{"formula": "cubic BaSnO3(100) deposited on hexagonal CdS(10-10)", "xc": "r2SCAN+rVV10 with HSE06 band edges", "valence-band edge of BaSnO3 above that of CdS [eV]": -1.52, "conduction-band edge of BaSnO3 above that of CdS [eV]": -1.13}
{"formula": "Fm-3m Li2O(111) on Cm ScAl3N4(010) [wurtzite (11-20)]", "xc": "r2SCAN+rVV10 with HSE06 band edges", "valence-band edge of Li2O above that of ScAl3N4 [eV]": -0.669, "conduction-band edge of Li2O above that of ScAl3N4 [eV]": 0.958}
{"formula": "R3m InSe(0001) on P4mm BaTiO3(100)", "xc": "r2SCAN+rVV10 with HSE06 band edges", "valence-band edge of InSe above that of BaTiO3 [eV]": 1.57, "conduction-band edge of InSe above that of BaTiO3 [eV]": -0.60}
{"formula": "rhombohedral RbLaO2(0001) deposited on trigonal MgBr2(0001)", "xc": "r2SCAN+rVV10 with HSE06 band edges", "valence-band edge of RbLaO2 above that of MgBr2 [eV]": 4.97, "conduction-band edge of RbLaO2 above that of MgBr2 [eV]": 4.26}
{"formula": "cubic MgTe2(100) deposited on cubic CuI(110)", "xc": "r2SCAN+rVV10 with HSE06 band edges", "valence-band edge of MgTe2 above that of CuI [eV]": -0.106, "conduction-band edge of MgTe2 above that of CuI [eV]": -0.920}
{"formula": "Fm-3m CeO2(111) on C2221 Y3TaO7(110)", "xc": "r2SCAN+rVV10 with HSE06 band edges", "valence-band edge of CeO2 above that of Y3TaO7 [eV]": 0.0895, "conduction-band edge of CeO2 above that of Y3TaO7 [eV]": -1.50}
{"formula": "rhombohedral GaF3(10-14) deposited on cubic Ge(110)", "xc": "r2SCAN+rVV10 with HSE06 band edges", "valence-band edge of GaF3 above that of Ge [eV]": -6.47, "conduction-band edge of GaF3 above that of Ge [eV]": 0.618}
{"formula": "cubic CuBr(110) deposited on tetragonal CuInS2(110)", "xc": "r2SCAN+rVV10 with dielectric-dependent hybrid r2SCAN band edges", "remark": "this method missed its lab check", "valence-band edge of CuBr above that of CuInS2 [eV]": -0.86, "conduction-band edge of CuBr above that of CuInS2 [eV]": 0.66}
{"formula": "cubic PbS(100) deposited on tetragonal Ba2SnO4(001)", "xc": "r2SCAN+rVV10 with HSE06 band edges", "valence-band edge of PbS above that of Ba2SnO4 [eV]": 2.55, "conduction-band edge of PbS above that of Ba2SnO4 [eV]": -1.43}
{"formula": "I-42d ZnSiAs2(101) on I-42d AgGaS2(101)", "xc": "r2SCAN+rVV10 with HSE06 band edges", "remark": "this method missed its lab check", "valence-band edge of ZnSiAs2 above that of AgGaS2 [eV]": 0.69}
{"formula": "tetragonal Bi2OS2(001) deposited on cubic GaAs(100)", "xc": "r2SCAN+rVV10 with HSE06 band edges", "valence-band edge of Bi2OS2 above that of GaAs [eV]": -1.32, "conduction-band edge of Bi2OS2 above that of GaAs [eV]": -1.68}
{"formula": "chalcopyrite CuBS2(101) deposited on cubic MgTe2(100)", "xc": "r2SCAN+rVV10 with HSE06 band edges", "valence-band edge of CuBS2 above that of MgTe2 [eV]": 0.253, "conduction-band edge of CuBS2 above that of MgTe2 [eV]": 1.25}
{"formula": "C2/c Y2SiO5(10-1) on F-43m InSb(100)", "xc": "r2SCAN+rVV10 with HSE06 band edges", "valence-band edge of Y2SiO5 above that of InSb [eV]": -3.58, "conduction-band edge of Y2SiO5 above that of InSb [eV]": 2.89}
{"formula": "F-43m BP(111)B on F-43m SiC(111)A, fit 4", "xc": "r2SCAN+rVV10 with HSE06 band edges", "valence-band edge of BP above that of SiC [eV]": 1.26, "conduction-band edge of BP above that of SiC [eV]": 0.984}
{"formula": "cubic AlAs(110) deposited on tetragonal Ga2AsP(112) [zincblende (110)], coincidence cell 2", "xc": "r2SCAN+rVV10", "remark": "not checked against measurements", "valence-band edge of AlAs above that of Ga2AsP [eV]": -0.31, "conduction-band edge of AlAs above that of Ga2AsP [eV]": -0.03}
{"formula": "orthorhombic SrHfO3(010) deposited on orthorhombic Ba2ZnAs2(110)", "xc": "r2SCAN+rVV10 with HSE06 band edges", "valence-band edge of SrHfO3 above that of Ba2ZnAs2 [eV]": -3.84, "conduction-band edge of SrHfO3 above that of Ba2ZnAs2 [eV]": 0.785}
{"formula": "Ruddlesden-Popper Ca3Ti2O7(100) deposited on cubic SrTiO3(100)", "xc": "r2SCAN+rVV10 with HSE06 band edges", "valence-band edge of Ca3Ti2O7 above that of SrTiO3 [eV]": -0.454, "conduction-band edge of Ca3Ti2O7 above that of SrTiO3 [eV]": 0.243}
{"formula": "Fm-3m MgO(100) on Cmc21 Al4CO4(010)", "xc": "r2SCAN+rVV10 with HSE06 band edges", "valence-band edge of MgO above that of Al4CO4 [eV]": 0.53, "conduction-band edge of MgO above that of Al4CO4 [eV]": 2.01}
{"formula": "C2/c ZnSiO3(110) on F-43m BP(110)", "xc": "r2SCAN+rVV10 with HSE06 band edges", "valence-band edge of ZnSiO3 above that of BP [eV]": -2.32, "conduction-band edge of ZnSiO3 above that of BP [eV]": 1.28}
{"formula": "cubic BeS(110) deposited on cubic Y2Ti2O7(110)", "xc": "r2SCAN+rVV10 with HSE06 band edges", "valence-band edge of BeS above that of Y2Ti2O7 [eV]": 1.23, "conduction-band edge of BeS above that of Y2Ti2O7 [eV]": 0.806}
{"formula": "fergusonite GdNbO4(22-1) deposited on rhombohedral Sb2Te3(0001), coincidence cell 2", "xc": "r2SCAN+rVV10 with HSE06 band edges", "remark": "4f levels left out", "valence-band edge of GdNbO4 above that of Sb2Te3 [eV]": -3.08, "conduction-band edge of GdNbO4 above that of Sb2Te3 [eV]": 1.89}
{"formula": "tetragonal HgCdTe2(100) [zincblende (110)] deposited on tetragonal CdZnTe2(100) [zincblende (110)], coincidence cell 3", "xc": "r2SCAN+rVV10 with HSE06 band edges", "remark": "not checked against measurements", "valence-band edge of HgCdTe2 above that of CdZnTe2 [eV]": 0.16, "conduction-band edge of HgCdTe2 above that of CdZnTe2 [eV]": -0.94}
{"formula": "P-4m2 InGaP2(001) [zincblende (100)] on I-42d ZnSiAs2(100), fit 4", "xc": "r2SCAN+rVV10", "remark": "not checked against measurements", "valence-band edge of InGaP2 above that of ZnSiAs2 [eV]": -0.24, "conduction-band edge of InGaP2 above that of ZnSiAs2 [eV]": -0.19}
{"formula": "R-3m MgCN2(11-20) on Pnma GeSe(100)", "xc": "r2SCAN+rVV10 with HSE06 band edges", "valence-band edge of MgCN2 above that of GeSe [eV]": -1.19, "conduction-band edge of MgCN2 above that of GeSe [eV]": 2.50}